Q: What does an estimate of Eu²⁺'s light (r2SCAN+U ΔSCF and a learned potential's force constants) give for K<sub>2</sub>NaAlP<sub>2</sub> [Ibam, no. 72]?
A: The estimated ΔE<sub>Stokes</sub>(Eu²⁺) is 0.29 eV and the estimated Eu²⁺ emission bandwidth at room temperature is 210 meV.